DFT results

compound, symmetry, functional, result
α-SnSe, Pnma, PBEsol, volume of the unit cell 207.0 Å³; number of atoms in the cell 8
rhombohedral Cd2Zn5S7, #160, Stillinger-Weber (force field), volume of the unit cell (hexagonal axes) 887.4 Å³; number of formula units Z 3; volume per atom 21.13 Å³
tetragonal CrPaF6, #139, r2SCAN+U, volume of the unit cell 316.6 Å³; number of formula units Z 2; volume per atom 19.79 Å³
LiF·3H2O, P6322, r2SCAN+rVV10, volume of the unit cell 178.9 Å³; number of atoms in the cell 22
monoclinic MnVS4, #10, r2SCAN+rVV10, volume of the unit cell (Z = 1) 107.8 Å³; volume per atom 17.96 Å³
trigonal indium antimonide, #164, r2SCAN+rVV10, volume of the unit cell (12 atoms) 419.9 Å³
Al2InGaO6, R3, MACE-MPA-0+D3(BJ) (machine-learned potential), volume of the unit cell (hexagonal axes) 293.5 Å³; number of atoms in the cell 30
trigonal Hg3SbAs2P3, #157, HSE06+D3(BJ), volume of the unit cell (9 atoms) 222.5 Å³
monoclinic Sb2AsSe2, #12, r2SCAN+rVV10, volume of the unit cell (Z = 4) 532.0 Å³
tetragonal YCo2B2, #139, LDA, volume of the unit cell (Z = 2) 111.4 Å³
cubic Ca6BiSbN2, #225, r2SCAN+rVV10, volume of the unit cell (40 atoms) 910.4 Å³
SnSiO4, P2, rigid-ion Morse (force field), volume of the unit cell (18 atoms) 288.7 Å³; volume per atom 16.04 Å³
CsCl-type ScPt, -, vdW-DF3-opt2, volume of the unit cell (Z = 1) 35.14 Å³
orthorhombic MgY2NiCu, #65, revPBE, volume of the unit cell (Z = 4) 429.5 Å³
monoclinic Cd3HgS3Se, #6, SevenNet-l3i5 (machine-learned potential), volume of the unit cell 218.8 Å³; number of formula units Z 1
alpha-quartz GeO2, P3221, PBEsol, volume of the unit cell 122.6 Å³; number of formula units Z 3
orthorhombic NaHg6In, #65, r²SCAN, volume of the unit cell 404.0 Å³; number of formula units Z 2
orthorhombic MnCoPtNi5, #71, PET-OMat-S (machine-learned potential), volume of the unit cell 376.5 Å³; number of atoms in the cell 32; volume per atom 11.77 Å³
tetragonal YPdPt2, #123, r²SCAN, volume of the unit cell 68.76 Å³; number of formula units Z 1
ThSi2-type uranium disilicide, -, r²SCAN, volume of the unit cell (Z = 4) 224.5 Å³
orthorhombic tin monoxide, #61, PBE, volume of the unit cell (16 atoms) 356.8 Å³
rhombohedral KScO2, #166, r²SCAN, volume of the unit cell (hexagonal axes) 163.6 Å³; number of formula units Z 3
SrCuBi, P-6m2, PBEsol, volume of the unit cell (Z = 1) 81.61 Å³; volume per atom 27.20 Å³
orthorhombic InZrSbO6, #30, r2SCAN+rVV10, volume of the unit cell (Z = 4) 437.0 Å³
CdHgZn5Te7, R3m, r²SCAN, volume of the unit cell (hexagonal axes) 1278 Å³; number of formula units Z 3
rhombohedral Sr2SI2, #166, PET-OMAD-S+D3(BJ) (machine-learned potential), volume of the unit cell (hexagonal axes) 502.8 Å³; number of atoms in the cell 15; volume per atom 33.52 Å³
monoclinic MnRh3Sb4, #10, r2SCAN+rVV10, volume of the unit cell (16 atoms) 317.3 Å³
orthorhombic Sr4Ca3, #71, r²SCAN, volume of the unit cell (14 atoms) 700.3 Å³
hexagonal FrNiI3, #194, r2SCAN+U+rVV10, volume of the unit cell (Z = 2) 377.7 Å³
Ruddlesden-Popper Sr2TiO4, I4/mmm, HSE06, volume of the unit cell (14 atoms) 189.1 Å³
monoclinic Sr5CaAg4Zn2, #12, LDA, volume of the unit cell 620.4 Å³; number of formula units Z 2; volume per atom 25.85 Å³
hexagonal Na2CuNbO4, #187, PBE, volume of the unit cell (8 atoms) 110.8 Å³